Computed values

Sc2Co3Fe (space group P63/mmc)
functional: DFT-r2SCAN
remark: doubtful
frequency of the lowest Γ-point optical mode (negative values denote imaginary frequencies): 72.80 cm-1

SO3 (space group P21/c), +2.25% biaxial strain in the (001) plane, other dimensions held
functional: r²SCAN+D3(BJ)
frequency of the lowest Γ-point optical mode (negative values denote imaginary frequencies): 43.69 cm-1